When BiFO6P2 in P2_1/c, #14 is calculated with r²SCAN+rVV10, the D_calc is 4.72 g cm⁻³, the energy above the convex hull of competing phases is 95 meV/atom and the E_coh per atom is 4.94 eV/atom. When Al3N4Ti in Pm-3m, #221 is calculated with r²SCAN, the D_calc is 4.42 g cm⁻³. We ran r²SCAN on B6Nb5 in Cmmm, #65 and found that its D_calc is 7.39 g cm⁻³, its energy above the convex hull of competing phases is -1 meV/atom, its E_coh per atom is 7.12 eV/atom and its density of states at the Fermi level is 0.27 per eV per atom. We ran r²SCAN+rVV10 on AsIr2P3 in P2_1, #4 and found that its D_calc is 9.72 g cm⁻³, its energy above the convex hull of competing phases is 47 meV/atom and its E_coh per atom is 5.54 eV/atom. When Ga2S5V2 in R-3m, #166 is calculated with r²SCAN, the D_calc is 3.76 g cm⁻³, the energy above the convex hull of competing phases is 28 meV/atom and the E_coh per atom is 4.34 eV/atom. We ran r²SCAN+rVV10 on Ag2CdGeTe4 in P-42_1m, #113 and found that its D_calc is 5.96 g cm⁻³, its energy above the convex hull of competing phases is 21 meV/atom and its E_coh per atom is 2.87 eV/atom. When Hf3N5Sr2 in R-3m, #166 is calculated with r²SCAN, the D_calc is 9.50 g cm⁻³, the energy above the convex hull of competing phases is 7 meV/atom, the E_coh per atom is 6.34 eV/atom and the density of states at the Fermi level is 0.15 per eV per atom. We ran r²SCAN on GaTiN2 in P3m1 and found that its D_calc is 5.78 g cm⁻³, its energy above the convex hull of competing phases is 54 meV/atom and its density of states at the Fermi level is 0.21 per eV per atom. When Mn2O3 in C2/c is calculated with r²SCAN+U, the D_calc is 5.05 g cm⁻³ and the energy above the convex hull of competing phases is 42 meV/atom. Experimentally, Mn2O3 (bixbyite, Tl2O3 type, Ia-3) has a density of 5.032 g/cm³ (298 K, X-ray density). We ran r²SCAN on Cu4Pd3Zn in Im-3m, #229 and found that its D_calc is 10.16 g cm⁻³, its mean nearest-neighbour distance is 2.569 Å, its unit cell dimension a is 5.932 Å, its mean separation ⟨d⟩ between palladium and its 8 closest neighbors is 2.569 Å and its mean separation ⟨d⟩ between zinc and its 8 closest neighbors is 2.569 Å. When amorphous Ge32Te68 is calculated with a learned potential, the mass density ρm is 5.307 g cm⁻³, the total atom concentration is 29.054 atoms/nm³ and the MCN is 2.759. When ZrTaZn in Imma is calculated with r²SCAN, the D_calc is 10.02 g cm⁻³, the mean nearest-neighbour distance is 2.782 Å, the unit cell dimension a is 5.169 Å, the lattice constant b is 5.410 Å, the cell length c is 8.003 Å and the average distance from the Zn site to its 6 nearest neighbors is 2.728 Å. We ran r²SCAN on CTiZr in Imma, #74 and found that its D_calc is 5.43 g cm⁻³, its energy above the convex hull of competing phases is 35 meV/atom, its E_coh per atom is 6.70 eV/atom and its density of states at the Fermi level is 0.34 per eV per atom. When Si–Ca–O glass (20.6 at.% Si, 19 at.% Ca and 60.3 at.% O) is calculated with r²SCAN+rVV10 (remark: a learned potential made the glass), the material density is 2.774 g cm⁻³, the modulus of elasticity in tension is 66.460 GPa, the mean cationic coordination number ⟨CN⟩ is 4.987, the mean bond length ⟨d⟩ is 2.064 Å and the per-atom formation energy is -3.198 eV/atom. We ran r²SCAN+rVV10 on Ge3LiSr2 in Fmmm, #69 and found that its D_calc is 4.50 g cm⁻³, its energy above the convex hull of competing phases is -2 meV/atom, its E_coh per atom is 3.61 eV/atom and its density of states at the Fermi level is 0.19 per eV per atom. When bismuth iron garnet (Bi3Fe5O12) is calculated with r²SCAN+rVV10, the D_calc is 7.38 g cm⁻³, the energy above the convex hull of competing phases is 7 meV/atom and the E_coh per atom is 4.91 eV/atom.